Simulation summary

Formula, Symmetry, Method, Result
monoclinic RbNaCdTe₂, P2/m, GGA-PBEsol, cell volume 347.3 Å³; number of atoms in the cell 10
tetragonal NaNbO₂S, P4/mmm, SevenNet-0 (machine-learned potential), cell volume 79.09 Å³; number of atoms in the cell 5
orthorhombic CoNiCu₆, Cmmm, EAM (force field), cell volume 194.3 Å³; number of formula units Z 2; volume per atom 12.14 Å³
orthorhombic HfTi₂N₂, Immm, PET-OMAD-S (machine-learned potential), cell volume 120.3 Å³; number of atoms in the cell 10
trigonal Sb₂Te₃, P3̄m1, r2SCAN+D4, cell volume 168.2 Å³; number of atoms in the cell 5
rhombohedral Rb₂AuCd, R3m, r2SCAN+rVV10, "cell volume (hexagonal axes, 12 atoms) 551.2 Å³; volume per atom 45.93 Å³"
tetragonal Th₂N₂Po, I4/mmm, HSEsol, cell volume (Z = 2) 220.4 Å³
LiYF4, I41/a, r²SCAN, cell volume (Z = 4) 285.6 Å³
triclinic Li₂TlPdBr₆, P1̄, r2SCAN+rVV10, cell volume 283.8 Å³; number of atoms in the cell 10
BaSrScO4, I4mm, r²SCAN, cell volume 221.2 Å³; number of formula units Z 2
tetragonal Nb₃Ru₄Al, P4/mmm, GGA-PBEsol, cell volume 119.6 Å³; number of formula units Z 1
cubic CS₂, Pa3̄, r2SCAN+D3(BJ), cell volume (12 atoms) 315.1 Å³
monoclinic Pt₂Ni₃Si₂, C2/m, GGA-PBEsol, cell volume 171.0 Å³; number of formula units Z 2; volume per atom 12.22 Å³
Sn5GeSiC3, Cm, GGA-PBEsol, cell volume (20 atoms) 398.7 Å³
NaCuF3, Pnma, r²SCAN, cell volume (20 atoms) 232.0 Å³; volume per atom 11.60 Å³
face-centered cubic Pt, -, HSEsol, cell volume 59.52 Å³; number of atoms in the cell 4; volume per atom 14.88 Å³
rhombohedral Fe₅Al₂, R3̄m, GGA-PBEsol, cell volume (hexagonal axes) 243.0 Å³; number of formula units Z 3
tetragonal Hf₃CrN₄, P4/mmm, GGA-PBEsol, cell volume 86.66 Å³; number of formula units Z 1; volume per atom 10.83 Å³
L12 Ni₃Ge, -, LDA, cell volume (4 atoms) 42.78 Å³; volume per atom 10.70 Å³
tetragonal TaTe₄, P4/mcc, PET-OMat-S (machine-learned potential), cell volume 299.9 Å³; number of formula units Z 2; volume per atom 29.99 Å³
Mg4Hg2Se4TeS, Cm, r²SCAN, cell volume (24 atoms) 665.9 Å³
LaGa2N3, P-3m1, PET-OMat-S (machine-learned potential), cell volume 74.69 Å³; number of formula units Z 1
MoSSe, P-6m2, r2SCAN+D3(BJ)-ATM, cell volume (6 atoms) 116.4 Å³
monoclinic Sb₂O₂(SeO₄), C2/c, HSE, cell volume (36 atoms) 593.3 Å³; volume per atom 16.48 Å³
tetragonal Cu₅Al₄, I4/mmm, EAM (force field), cell volume 227.4 Å³; number of atoms in the cell 18
cubic BiSe, Fm3̄m, GGA-PBEsol, cell volume (8 atoms) 230.0 Å³
orthorhombic CaGe₃, Cmcm, LDA, cell volume 328.2 Å³; number of atoms in the cell 16; volume per atom 20.51 Å³
trigonal Al₂PSb, P3m1, r2SCAN+D4, cell volume 97.89 Å³; number of formula units Z 1
orthorhombic Sr₂Pt₂Cu, Immm, r²SCAN, cell volume (Z = 2) 227.1 Å³; volume per atom 22.71 Å³
orthorhombic HfTi₂Mo₉, Immm, r²SCAN, cell volume 384.0 Å³; number of formula units Z 2; volume per atom 16.00 Å³
hexagonal TaWN₂, P6̄m2, GGA-PBEsol, cell volume (Z = 1) 41.46 Å³
cubic In₃TaSe₄, I4̄3m, B3LYP, cell volume (16 atoms) 548.5 Å³; volume per atom 34.28 Å³